DFT results

According to r2SCAN, monoclinic Ba2EuPaO6 in #14 has a volume of the conventional unit cell of 342.2 Å³ and a number of formula units Z of 2. At the r2SCAN+rVV10 level, orthorhombic Rb4Ag2BiAs in #38 shows a cell volume V (Z = 2) of 565.4 Å³. At the r2SCAN+rVV10 level, trigonal Cu6InP3 in #156 shows a volume of the unit cell (20 atoms) of 300.4 Å³. At the PBEsol level, monoclinic YCI in #12 shows a conventional cell volume of 290.4 Å³ and a number of formula units Z of 4. According to r2SCAN+rVV10, tetragonal ZnSiP2 (zinc silicon phosphide) in #115 has a cell volume of 74.88 Å³ and a number of formula units Z of 1. At the PBEsol level, monoclinic Ta3Nb3AsP5 in #8 shows a unit cell volume (24 atoms) of 378.2 Å³ and a volume per atom of 15.76 Å³. According to PBEsol, tetragonal Sr4SbPBr2 in #119 has a conventional cell volume of 523.6 Å³, a number of atoms in the cell of 16 and a volume per atom of 32.72 Å³. According to r2SCAN, hexagonal Cu4SrCS in #187 has a unit cell volume (7 atoms) of 121.0 Å³ and a volume per atom of 17.29 Å³. At the PBEsol level, hcp copper shows a volume of the conventional unit cell of 22.45 Å³ and a number of atoms in the cell of 2. According to HSEsol, monoclinic In15MoTe8S16 in #8 has a unit cell volume (Z = 2) of 2470 Å³. At the r2SCAN+rVV10 level, trigonal RbCu3S2 in #164 shows a unit cell volume (6 atoms) of 143.5 Å³. At the PBE level, Fe2PtPd in Pmmm shows a unit cell volume of 55.65 Å³, a number of atoms in the cell of 4 and a volume per atom of 13.91 Å³. At the r2SCAN level, orthorhombic Tl2BiSbO8 in #71 shows a cell volume V of 330.7 Å³ and a number of atoms in the cell of 24. At the r2SCAN level, monoclinic Ag3CoCu6Al2 in #8 shows a unit cell volume of 322.8 Å³ and a number of formula units Z of 2. At the r2SCAN+rVV10 level, orthorhombic C12H12N2O7 in #18 shows a conventional cell volume (Z = 2) of 602.6 Å³. According to HISS, monoclinic Sr2Ca2Mg2Sb2AsP in #8 has a unit cell volume (20 atoms) of 573.9 Å³. At the r2SCAN+rVV10 level, tetragonal Ag2ZnGeTe4 in #82 shows a cell volume (Z = 2) of 479.4 Å³ and a volume per atom of 29.96 Å³. At the r2SCAN+rVV10 level, MoPb12S2 in R3m shows a unit cell volume (hexagonal axes, Z = 3) of 1241 Å³. At the HSE06 level, cubic TiMnIrSn in #216 shows a unit cell volume (Z = 4) of 236.4 Å³ and a volume per atom of 14.77 Å³. At the r2SCAN level, silicon-III shows a conventional cell volume (16 atoms) of 293.1 Å³ and a volume per atom of 18.32 Å³. According to PET-OMAD-S (machine-learned potential), rhombohedral Sn3Si2 in #160 has a unit cell volume (hexagonal axes) of 850.4 Å³ and a number of formula units Z of 6. At the LDA level, tetragonal SnCdO2 in #99 shows a unit cell volume of 63.47 Å³, a number of formula units Z of 1 and a volume per atom of 15.87 Å³. According to GFN1-xTB (tight binding), orthorhombic Ag6Cu in #69 has a conventional cell volume (28 atoms) of 508.2 Å³. At the SevenNet-l3i5 (machine-learned potential) level, orthorhombic GdY5 in #38 shows a volume of the conventional unit cell of 395.2 Å³, a number of formula units Z of 2 and a volume per atom of 32.94 Å³. According to r2SCAN, tetragonal Hf3Zr4TaC4N4 in #139 has a volume of the conventional unit cell (32 atoms) of 386.9 Å³. At the PBEsol level, tetragonal PbBi2Te4 in #119 shows a unit-cell volume (Z = 2) of 495.5 Å³. According to SevenNet-l3i5 (machine-learned potential), orthorhombic InSbSeTe2 in #44 has a volume of the unit cell (Z = 4) of 608.0 Å³. According to OFR2, cubic Ba2AsTaO6 in #225 has a unit cell volume (40 atoms) of 564.6 Å³. According to PET-OMat-S+D3(BJ) (machine-learned potential), monoclinic HfZrP2Cl2 in #6 has a conventional cell volume of 135.9 Å³ and a number of formula units Z of 1. At the PET-OMat-S (machine-learned potential) level, cubic CuV2O4 in #227 (remark: not the ground state) shows a unit-cell volume (Z = 8) of 616.7 Å³ and a volume per atom of 11.01 Å³. According to Tersoff (force field), alpha-cristobalite silica in #92 has a volume of the unit cell of 183.7 Å³ and a number of formula units Z of 4. According to LDA, rhombohedral RbYS2 in #166 has a unit cell volume (hexagonal axes, 12 atoms) of 305.4 Å³.